Crystal, Space group, Case, Theory, Remark, Result
InGaO₃, "R3̄, #148", H interstitial defect, DD-RSH-CAM, -, trap level Et − Ev (0/+) 4.47 eV; trap depth Ec − Et (0/+) 0.02 eV
Ba₃Al(BO₃)₃, "R3̄, #148", K at the Ba position, DD-RSH-CAM, further charges may be stable, trap level Et − Ev (-/0) 2.07 eV; trap depth Ec − Et (-/0) 6.19 eV
AlN, -, Si-vacancy pair (Si_Al–Va_N), DFT-r2SCAN, Si_Al–v_N(-4) may not be converged, trap level Et − Ev (4-/3-) 5.01 eV
CsHoCdTe₃, "Cmcm, #63", Mn at the Ho position, DD-RSH-CAM, 4f levels left out, trap level Et − Ev (-/0) 0.32 eV; trap depth Ec − Et (-/0) 2.22 eV
amorphous SiO2, -, "Cd on Si's site, mean over sites", DFT-r2SCAN, the same calculation in HSE06 failed its lab check; a learned potential made the glass, trap level Et − Ev (-/0) 2.32 eV; trap level Et − Ev (2-/-) 3.19 eV
LuBi3O6, R-3, "Bi on Lu's site, site 3a at 0 0 0", r²SCAN with HSE06 band edges, further charges may be stable, trap level Et − Ev (0/2+) 1.29 eV; trap depth Ec − Et (0/2+) 2.17 eV
In₆Se₇, "P2₁/m, #11", "F at the Se position, crystallographic site 2e, x/a = 0.16, y/b = 0.25, z/c = 0.49", r²SCAN+rVV10 with HSE06 band edges, -, trap level Et − Ev (0/+) 0.30 eV; trap depth Ec − Et (0/+) 0.00 eV
HfSiO4, I41/amd, N on O's site next to Y on Hf's site, PBE0, -, trap level Et − Ev (-/0) 2.39 eV; trap level Et − Ev (2-/-) 3.53 eV
cuprite (Cu₂O), -, H interstitial defect, DFT-HSE06, -, trap level Et − Ev (0/+) 0.70 eV; trap depth Ec − Et (0/+) 1.33 eV
Ge, -, Si-vacancy pair (Si_Ge–Va_Ge), DFT-HSE06, Si_Ge–v_Ge(-4) is lower with its parts further apart; at or just beyond a band edge in HSE06, trap level Et − Ev (4-/3-) 0.76 eV; trap depth Ec − Et (4-/3-) -0.01 eV
monoclinic HfO2, P21/c, Mg on Hf's site next to Mg on Hf's site, DFT-r2SCAN, the host may rearrange around Mg_Hf–Mg_Hf(0); the host may rearrange around Mg_Hf–Mg_Hf(-1), trap level Et − Ev (-/0) 0.33 eV
MgSnN₂, "I4̄2d, #122", Sn antisite on the N site, r²SCAN with HSE06 band edges, -, trap level Et − Ev (0/+) 1.61 eV; trap depth Ec − Et (0/+) 0.57 eV
ordered Cd₀.₂Zn₀.₈S, "P3m1, #156", "Al at the Zn position, Wyckoff site 1b, x = 1/3, y = 2/3, z = 0.7", DFT-HSE06, -, trap level Et − Ev (0/+) 2.52 eV; trap depth Ec − Et (0/+) 0.05 eV
Ca₉CdO₁₀, "C2/m, #12", Ca interstitial, DD-RSH-CAM, further charges may be stable, trap level Et − Ev (0/2+) 5.24 eV; trap depth Ec − Et (0/2+) 1.26 eV
stannite Cu₂CdGeTe₄, -, Cd antisite on the Cu site, r²SCAN+rVV10 with HSE06 band edges, -, trap level Et − Ev (0/+) 0.67 eV; trap depth Ec − Et (0/+) 0.02 eV
InGeTe₃, "R3̄, #148", As at the Te position, r²SCAN+rVV10 with HSE06 band edges, -, trap level Et − Ev (-/+) 0.43 eV; trap depth Ec − Et (-/+) 0.72 eV
Ba₂P₂S₆, "P2₁/c, #14", "F at the S position, crystallographic site 4e, x/a = 0.14, y/b = 0.21, z/c = 0.96", DFT-HSE06, -, trap level Et − Ev (-/+) 2.14 eV; trap depth Ec − Et (-/+) 2.15 eV
h-BN, -, vacant B site, DFT-HSE06, v_B can rearrange into a lower defect, trap level Et − Ev (-/0) 1.60 eV; trap depth Ec − Et (-/0) 3.95 eV; trap level Et − Ev (2-/-) 3.88 eV; trap depth Ec − Et (2-/-) 1.67 eV
Sr3P6O6N8, P-3, interstitial O, DD-RSH-CAM, further charges may be stable, trap level Et − Ev (2-/+) 2.17 eV; trap depth Ec − Et (2-/+) 5.20 eV
NiAs-type BaO, "P6₃/mmc, #194", S at the O position, DD-RSH-CAM, -, trap level Et − Ev (0/2+) 1.65 eV; trap depth Ec − Et (0/2+) 3.29 eV
ordered ZnTe₀.₅Se₀.₅, "I4̄2d, #122", vacant Zn site, r²SCAN+rVV10 with HSE06 band edges, further charges may be stable, trap level Et − Ev (2-/-) 0.83 eV; trap depth Ec − Et (2-/-) 1.46 eV
Sr₃Ga₂P₄, "C2/c, #15", "O at the P position, crystallographic site 8f, atomic coordinates (0.16, 0.08, 0.58)", DFT-HSE06, -, trap level Et − Ev (0/+) 1.12 eV; trap depth Ec − Et (0/+) 0.66 eV; trap level Et − Ev (-/0) 1.14 eV; trap depth Ec − Et (-/0) 0.64 eV
Sr₂CoTaO₆, "Fm3̄m, #225", vacant Sr site, r²SCAN with HSE06 band edges, further charges may be stable, trap level Et − Ev (-/2+) 0.10 eV; trap depth Ec − Et (-/2+) 3.88 eV; trap level Et − Ev (2-/-) 0.51 eV; trap depth Ec − Et (2-/-) 3.47 eV
wurtzite GaN, P63mc, As on N's site next to interstitial N, DFT-r2SCAN, -, trap level Et − Ev (0/+) 1.27 eV
Ag₂BeSiS₄, "I4̄, #82", H interstitial defect, r²SCAN with HSE06 band edges, -, trap level Et − Ev (-/+) 1.82 eV; trap depth Ec − Et (-/+) 1.56 eV
RbBaScSi3O9, P21/c, "F on O's site, site 4e at 0.1 0.71 0.0", DFT-HSE06, -, trap level Et − Ev (-/+) 5.16 eV; trap depth Ec − Et (-/+) 1.34 eV
Bi₂O₂(SO₄), "C2/c, #15", Bi interstitial, r²SCAN with HSE06 band edges, -, trap level Et − Ev (+/3+) 1.98 eV; trap depth Ec − Et (+/3+) 2.05 eV; trap level Et − Ev (-/+) 3.18 eV
AgZn₂GaO₄, "I4̄2m, #121", Li at the Zn position, r²SCAN with HSE06 band edges, -, trap level Et − Ev (-/0) 1.09 eV; trap depth Ec − Et (-/0) 0.55 eV
Sr₅Ga₆O₁₄, "P2₁/c, #14", "vacant O site, crystallographic site 4e, x/a = 0.1, y/b = 0.18, z/c = 0.84", r²SCAN with HSE06 band edges, further charges may be stable, trap level Et − Ev (0/2+) 2.67 eV; trap depth Ec − Et (0/2+) 2.09 eV
ZrO₂, "Pca2₁, #29", Cr at the Zr position, DFT-HSE06, -, trap level Et − Ev (2-/-) 4.18 eV; trap depth Ec − Et (2-/-) 1.32 eV
Lu₂WO₆, "P2/c, #13", "vacant O site, Wyckoff position 4g (0.35, 0.03, 0.07)", DD-RSH-CAM, further charges may be stable, trap level Et − Ev (+/2+) 4.24 eV; trap depth Ec − Et (+/2+) 1.60 eV; trap level Et − Ev (0/+) 4.55 eV; trap depth Ec − Et (0/+) 1.29 eV
SnTaO₃, "C2, #5", "C at the O position, on the 4c site with fractional coordinates (0.14, 0.03, 0.33)", DFT-HSE06, -, trap level Et − Ev (+/2+) 0.06 eV; trap depth Ec − Et (+/2+) 0.00 eV; trap level Et − Ev (0/+) 0.06 eV; trap depth Ec − Et (0/+) 0.00 eV